Calculations on SrSn5Te6 (C2/m) with PBEsol yield a volume of the conventional unit cell of 768.2 Å³, a number of atoms in the cell of 24 and a volume per atom of 32.01 Å³.
With r2SCAN+D4, we obtain for Br₃Lu₂O₃Sb (C2/m, monoclinic) a volume of the conventional unit cell (36 atoms) of 718.9 Å³.